{"compound": "Ho2Nb3Si4 (110) surface", "space_group": "P21/c, no. 14", "method": "r2SCAN", "electron work function [eV]": 2.96}
{"compound": "MgGeAs2", "space_group": "I-42d", "system": "As vacancy, in the growth that favours it most", "method": "r²SCAN with HSE06 band edges", "formation energy at the VBM for charge state +3 [eV]": 2.18, "formation energy at the VBM for charge state +2 [eV]": 2.08, "formation energy at the VBM for charge state +1 [eV]": 1.96, "formation energy at the VBM for charge state 0 [eV]": 2.31, "formation energy at the VBM for charge state -1 [eV]": 2.88, "formation energy at the VBM for charge state -2 [eV]": 4.64}
{"compound": "Ba2Pt4Sn3Bi", "space_group": "P-4m2, no. 115", "method": "r2SCAN", "magnitude of e²qQ/h at the Bi site [MHz]": 373, "highest ν_NQR(Bi) [MHz]": 62.2}
{"compound": "SrMg3GeN4", "space_group": "I41/a, no. 88", "method": "r2SCAN", "electric field gradient (EFG) Vzz at strontium nuclei [×10²¹ V/m²]": 7.25, "strontium electric field gradient (EFG) asymmetry parameter": 0.61, "magnitude of e²qQ/h at the Sr site [MHz]": 53.4, "highest ν_NQR(Sr) [MHz]": 8.63, "electric field gradient (EFG) Vzz at germanium nuclei [×10²¹ V/m²]": 4.35, "germanium electric field gradient (EFG) asymmetry parameter": 0.37}
{"compound": "film of hexagonal NaO(10-10) on cubic SrO(100)", "method": "r²SCAN+rVV10 with HSE06 band edges", "VBO (NaO relative to SrO) [eV]": 0.00914, "CBO (NaO relative to SrO) [eV]": -0.789}
{"compound": "KLiCN2", "space_group": "P2/c, no. 13", "method": "r2SCAN", "effective electron mass at 2° to the c direction [m_e]": 0.76, "conduction-band effective mass 2° off the bc-plane normal [m_e]": 0.94, "electron m* (∥ b) [m_e]": 1.3}
{"compound": "Mg2InVN4", "space_group": "Pmn21", "method": "HSE06", "calculated minimum direct energy gap [eV]": 3.60, "calculated E_gap with SO coupling [eV]": 3.53}
{"compound": "WS4", "space_group": "P-1, no. 2", "method": "r²SCAN+rVV10", "net magnetization [Bohr magnetons per atom]": 0.00}
{"compound": "Mo6N", "space_group": "P-31m, no. 162", "method": "PBEsol+DMFT", "largest long-lived d-shell local moment in the paramagnetic state [μB]": 0.093, "maximum instantaneous local moment of a d shell [μB]": 1.781, "m*/m_band": 1.136}
{"compound": "La2AgO2", "space_group": "I4/mmm", "method": "r2SCAN", "electric field gradient (EFG) Vzz at oxygen nuclei [×10²¹ V/m²]": 0.47, "oxygen electric field gradient (EFG) asymmetry parameter": 0.00, "magnitude of e²qQ/h at the O site [MHz]": 0.291, "highest ν_NQR(O) [MHz]": 0.087}
{"compound": "Zr3GeO8", "space_group": "I-42m, no. 121", "system": "zirconium-site vacancy, Wyckoff position 4d (0, 0.5, 0.25)", "method": "HSE06", "ε(+1/0) − Ev [eV]": 1.64, "Ec − ε(+1/0) [eV]": 4.08, "ε(0/-1) − Ev [eV]": 1.79, "Ec − ε(0/-1) [eV]": 3.94}
{"compound": "GaAl2BN4", "space_group": "I-42m, no. 121", "method": "PBEsol", "V/N [Å3/atom]": 9.4}
{"compound": "Ba2Pd6BSb", "space_group": "R-3m, no. 166", "method": "r2SCAN", "absorptive part of the interband relative permittivity at 0.5 eV": 77, "absorptive part of the interband relative permittivity at 0.75 eV": 41, "absorptive part of the interband relative permittivity at 1 eV": 21, "absorptive part of the interband relative permittivity at 1.25 eV": 12, "absorptive part of the interband relative permittivity at 1.5 eV": 11, "absorptive part of the interband relative permittivity at 2 eV": 17}
{"compound": "Sr3Al2P4", "space_group": "C2/c, no. 15", "system": "phosphorus-site vacancy, 8f lattice site located at 0.16, 0.08, 0.58", "method": "r²SCAN with HSE06 band edges", "photoluminescence linewidth at 300 K for recombination of a valence-band hole with the defect in charge state 0 [eV]": 0.36}
{"compound": "ReNiPdSe6", "space_group": "P312, no. 149", "system": "in the MnNiPdSe6 lattice", "method": "r²SCAN+rVV10", "lowest optical phonon frequency at Γ (imaginary shown as negative) [cm⁻¹]": -71.46}
{"compound": "CuCd(AsO4)(OH)", "space_group": "Pnma, no. 62", "method": "r2SCAN", "elastic constant C44 [GPa]": 36.8, "elastic constant C55 [GPa]": 34.7, "elastic constant C66 [GPa]": 29.2}